CsY4Se5 (P-6m2, hexagonal); r2SCAN+rVV10; photon-energy span of the optically clear window above the lowest-lying plasmon mode: 0.00 eV; width of the hyperbolic energy window: 0.40 eV; CIE 1976 a,b chroma: 41; lightness L*: 58; a* value: 22; CIELAB b*: 35
KCu8Se8 (I4/mmm); r2SCAN+rVV10; photon-energy span of the optically clear window above the lowest-lying plasmon mode: 0.13 eV; width of the hyperbolic energy window: 0.00 eV; CIE 1976 a,b chroma: 46; lightness L*: 43; a* value: 43; CIELAB b*: -16
ScCl (R-3m, rhombohedral); r2SCAN+rVV10; photon-energy span of the optically clear window above the lowest-lying plasmon mode: 0.32 eV; width of the hyperbolic energy window: 0.18 eV; CIE 1976 a,b chroma: 10; lightness L*: 65; a* value: -6; CIELAB b*: 8
Tl2TaMoS4 (P-6m2, hexagonal); r2SCAN; photon-energy span of the optically clear window above the lowest-lying plasmon mode: 0.00 eV; width of the hyperbolic energy window: 0.19 eV; CIE 1976 a,b chroma: 4; lightness L*: 67; a* value: -1; CIELAB b*: -4
LiRaPo3 (Cmcm, orthorhombic); r2SCAN+rVV10; photon-energy span of the optically clear window above the lowest-lying plasmon mode: 0.00 eV; width of the hyperbolic energy window: 2.16 eV; CIE 1976 a,b chroma: 51; lightness L*: 80; a* value: -3; CIELAB b*: 51
TlCu2S2 (I4/mmm); r2SCAN; photon-energy span of the optically clear window above the lowest-lying plasmon mode: 0.58 eV; width of the hyperbolic energy window: 0.15 eV; CIE 1976 a,b chroma: 13; lightness L*: 62; a* value: -10; CIELAB b*: 8
Ti3O5 (C2/m); r2SCAN+rVV10; photon-energy span of the optically clear window above the lowest-lying plasmon mode: 0.48 eV; width of the hyperbolic energy window: 0.67 eV; CIE 1976 a,b chroma: 49; lightness L*: 66; a* value: -4; CIELAB b*: 49
KAlGe (P4/nmm, tetragonal); r2SCAN+rVV10; photon-energy span of the optically clear window above the lowest-lying plasmon mode: 0.14 eV; width of the hyperbolic energy window: 0.30 eV; CIE 1976 a,b chroma: 10; lightness L*: 70; a* value: 0.00; CIELAB b*: -10